Computed values

[GGA-PBEsol] ScGa2AlO6 (space group R3, #146): volume of the conventional unit cell (hexagonal axes, 30 atoms) = 294.7 Å³
[PET-OMat-S (machine-learned potential)] BaZn2As2 (space group Pnma, #62): cell volume V = 479.1 Å³, number of formula units Z = 4
[r²SCAN] GeSi3 (space group P-4m2, #115): unit cell volume = 82.97 Å³, number of formula units Z = 1, volume per atom = 20.74 Å³
[PET-MAD-S 1.6 (machine-learned potential)] chalcopyrite CuBS2: conventional cell volume = 225.7 Å³, number of formula units Z = 4
[GGA-PBEsol] RuCo2GeSi2 (space group Amm2, #38): cell volume = 139.9 Å³, number of atoms in the cell = 12
[r²SCAN] Si4CGe3 (space group Pmm2): unit cell volume (Z = 1) = 144.1 Å³
[GGA-PBEsol] rock-salt indium monoselenide: conventional cell volume = 196.7 Å³, number of formula units Z = 4
[GGA-PBE] CaHF3 (space group Pna21, #33): unit cell volume = 235.6 Å³, number of atoms in the cell = 20
[optB86b-vdW] AlSiTe3 (space group P-31m, #162): conventional cell volume = 290.7 Å³, number of atoms in the cell = 10, volume per atom = 29.07 Å³
[r²SCAN] Ti3NbIr2 (space group Pmmm): unit-cell volume = 93.48 Å³, number of formula units Z = 1
[MACE-MPA-0 (machine-learned potential)] Y2IrNiB2N2 (space group P-4m2): cell volume (Z = 1) = 96.29 Å³, volume per atom = 12.04 Å³
[SevenNet-0 (machine-learned potential)] TaNbN2 (space group Imm2, #44): volume of the conventional unit cell = 88.27 Å³, number of atoms in the cell = 8, volume per atom = 11.03 Å³
[HSE] In3GaGe4O14 (space group R-3m, #166): volume of the unit cell (hexagonal axes) = 674.3 Å³, number of formula units Z = 3
[GFN1-xTB (tight binding)] SnGe (space group R3m): cell volume V (hexagonal axes) = 855.2 Å³, number of atoms in the cell = 30, volume per atom = 28.51 Å³
[MACE-MPA-0 (machine-learned potential)] NiAs-type NbS (space group P63/mmc): unit cell volume = 62.92 Å³, number of formula units Z = 2, volume per atom = 15.73 Å³
[r²SCAN] La3YO5Te (space group P3m1): volume of the unit cell = 185.3 Å³, number of formula units Z = 1, volume per atom = 18.53 Å³
[AM05] MgMo5S8 (space group F-43m, #216): unit cell volume = 1011 Å³, number of formula units Z = 4
[PBE+U] CoNiGeO4 (space group C2/m, #12): unit cell volume (56 atoms) = 594.7 Å³
[r²SCAN] SrNi4P3 (space group P4/mmm, #123): cell volume V (8 atoms) = 119.7 Å³
[PET-OMat-S (machine-learned potential)] Au4B (space group R-3m, #166): unit-cell volume (hexagonal axes) = 498.7 Å³, number of atoms in the cell = 30
[r²SCAN] LaY2Sn (space group P4/mmm, #123): unit cell volume = 124.1 Å³, number of atoms in the cell = 4
[vdW-DF-cx] Sr2TiTaO6 (space group P4/mmm, #123): volume of the conventional unit cell = 125.1 Å³, number of formula units Z = 1
[LDA] Pb5C4Ge (space group R3m, #160): conventional cell volume (hexagonal axes, Z = 3) = 576.8 Å³
[GGA-PBEsol] tungsten triselenide (space group P21/c, #14): unit-cell volume = 457.5 Å³, number of formula units Z = 4